According to r2SCAN+rVV10, rhombohedral Bi$_2$GeTe$_4$(0001) deposited on emplectite BiCuS$_2$(001) has a work of separation of 0.30 J/m², a shortest distance across of 3.44 Å and an interface dipole of -0.14 eV.
At the r2SCAN+rVV10 level, the TiN(001)/MoN-terminated MoN(11$\bar{2}$0) interface shows a work of separation of 3.21 J/m² and a spacing of 2.00 Å.
According to r2SCAN+rVV10, tetragonal HfSiS(001) deposited on cubic LiCl(100), coincidence cell 2 (remark: this method failed a lab check: work of separation) has a work of separation of 0.230 J/m².
At the r2SCAN+rVV10 level, trirutile ZnSb$_2$O$_6$(101) deposited on rhombohedral Al$_2$O$_3$(01$\bar{1}$2) shows a work of separation of 1.54 J/m², a shortest distance across of 1.78 Å and an interface dipole of 0.978 eV.
At the r2SCAN+rVV10 level, F-43m CuI(100) on I-42d CdSnAs2(100), fit 2 shows a work of separation of 0.89 J/m² and a shortest distance across of 2.31 Å.
According to r2SCAN+rVV10, anti-Ruddlesden-Popper Ca$_4$P$_2$O(001) deposited on tetragonal Sr$_4$P$_2$O(001) has a work of separation of 0.676 J/m², a shortest distance across of 2.92 Å and an interface dipole of 0.266 eV.
At the r2SCAN+rVV10 level, Pm-3m LaAlO3(110) on Ia-3 Dy2O3(110) shows a work of separation of 1.67 J/m², a shortest distance across of 2.20 Å and an interface dipole of 1.14 eV.
According to r2SCAN+rVV10, monoclinic La$_2$Si$_2$O$_7$(011) deposited on cubic AlAs(110) has a work of separation of 0.85 J/m², a shortest distance across of 1.80 Å and an interface dipole of -1.12 eV.
According to r2SCAN+rVV10, orthorhombic SrBi$_2$Ta$_2$O$_9$(110) deposited on hexagonal MoSe$_2$(0001) has a work of separation of 0.317 J/m², a shortest distance across of 2.85 Å and an interface dipole of 0.0915 eV.
According to r2SCAN+rVV10, 4H SiC(11-20) on Cm AlGa3N4(010) [wurtzite (11-20)] has a work of separation of 4.45 J/m², a shortest distance across of 1.79 Å and an interface dipole of 1.23 eV.
At the r2SCAN+rVV10 level, lanthanum chromite (100) [Pnma] with a silver bromide (110) [Fm-3m] overlayer shows a work of separation of 1.21 J/m², a shortest distance across of 2.17 Å and an interface dipole of -0.142 eV.
At the r2SCAN+rVV10 level, In(101) on BiOCl(001) (matlockite structure) (remark: this method failed its lab check) shows a work of separation of 0.31 J/m², a work of adhesion (at most twice the metal's surface energy) of 0.31 J/m² and a contact angle of 114 degrees.